Calculations on molybdenum trioxide-II (P21/m, No. 11) with HSE06+BSE yield an Eb (lowest direct exciton) of 1.117 eV, an E_opt (first bright exciton) of 2.948 eV, a strong-absorption onset (α = 10 μm⁻¹) of 3.355 eV, a spectral reflectance at 589 nm of 18.18 % and a 589 nm refractive index of 2.486. Experimentally, MoO3 (Pnma) has a refractive index of 2.3. With HSE06+BSE, we obtain for Ca4H3F5 (Pm) an Eb (lowest direct exciton) of 1.241 eV, an E_opt (first bright exciton) of 4.845 eV and a real part of the complex refractive index at 589 nm with excitonic effects of 1.826. Calculations on YLiSeTe (R3m, No. 160) with HSE06+BSE yield an Eb (lowest direct exciton) of 0.387 eV and an E_opt (first bright exciton) of 2.587 eV. With HSE06+BSE, we obtain for KTaF6 (potassium hexafluorotantalate) (R-3, No. 148) an Eb (lowest direct exciton) of 4.841 eV, an E_opt (first bright exciton) of 4.565 eV and a real part of the complex refractive index at 589 nm with excitonic effects of 1.398. With G0W0+BSE, we obtain for palmierite-type barium orthovanadate ((0001) biaxial strain, ε = +2%) an Eb (lowest direct exciton) of 1.983 eV, an E_opt (first bright exciton) of 4.480 eV and a real part of the complex refractive index at 589 nm with excitonic effects of 1.920. Calculations on rubidium gallium hydride (RbGaH4) (F-43m, No. 216) ((111) biaxial strain, ε = -0.5%) with HSE06+BSE yield an Eb (lowest direct exciton) of 1.291 eV, an E_opt (first bright exciton) of 5.090 eV and a real part of the complex refractive index at 589 nm with excitonic effects of 1.845. With HSE06+BSE, we obtain for CsKS (F-43m) an Eb (lowest direct exciton) of 0.662 eV, an E_opt (first bright exciton) of 2.739 eV and a real part of the complex refractive index at 589 nm with excitonic effects of 2.212. Calculations on RbBrF (I4/mmm, No. 139) with G0W0+BSE yield an Eb (lowest direct exciton) of 2.671 eV and a real part of the complex refractive index at 589 nm with excitonic effects of 1.629. Calculations on Rb2KNb3O9 (P3m1) with HSE06+BSE yield an Eb (lowest direct exciton) of 0.710 eV, a spectral reflectance at 589 nm of 14.82 % and a 589 nm refractive index of 2.252. Calculations on BaTa2O6 (Pbam) with HSE06+BSE yield an Eb (lowest direct exciton) of 0.516 eV and a real part of the complex refractive index at 589 nm with excitonic effects of 2.254. Calculations on BN (P-6m2) (+1% uniaxial strain along [0001]) with HSE06+BSE yield an Eb (lowest direct exciton) of 0.707 eV, an E_opt (first bright exciton) of 5.110 eV and a real part of the complex refractive index at 589 nm with excitonic effects of 2.172. As measured, unstrained BN (cubic, F-43m) has a refractive index of 2.097 (at 712.5 nm, 300 K). As measured, unstrained BN (hexagonal, P63/mmc) has an exciton binding energy of 130 meV. With HSE06+BSE, we obtain for potassium sodium lutetium fluoride (K2NaLuF6) (I4/m, No. 87) (constrained to the Rb2NaLuF6 lattice) (remark: doubtful) an Eb (lowest direct exciton) of 3.533 eV, an E_opt (first bright exciton) of 5.902 eV and a real part of the complex refractive index at 589 nm with excitonic effects of 1.457.